DFT results

r²SCAN with HSE06 band edges run on largely disordered AlAu/a-ZrO2, interfacial oxygen 7 nm⁻² (remark: a learned potential made the glass; doubtful) finished: hole barrier = 3.908 eV
r²SCAN with hybrid band edges run on amorphous Ba0.7Sr0.3O1 on GaN (remark: a learned potential made the glass) finished: hole barrier = -0.083 eV
r²SCAN with HSE06 band edges run on crystalline Tc/a-HfSiO4 (remark: a learned potential made the glass; doubtful) finished: hole barrier = 4.334 eV
r²SCAN with HSE06 band edges run on crystalline HfTiN2/a-HfSiO4, interfacial oxygen 2 nm⁻² (remark: a learned potential made the glass; doubtful) finished: hole barrier = 4.321 eV
r²SCAN with HSE06 band edges run on RuW on amorphous SiO2 (remark: a learned potential made the glass; doubtful) finished: hole barrier = 5.12 eV
r²SCAN with HSE06 band edges run on crystalline Sc3Zr on amorphous HfO2 with 4.5 O/nm² between them (remark: a learned potential made the glass; doubtful) finished: hole barrier = 4.567 eV
r²SCAN with hybrid band edges run on a-B2O3 deposited on GaN (remark: a learned potential made the glass) finished: hole barrier = 2.54 eV
r²SCAN with hybrid band edges run on a-Al0.6B0.4O0.91N0.39 deposited on GaN (remark: a learned potential made the glass) finished: hole barrier = 0.189 eV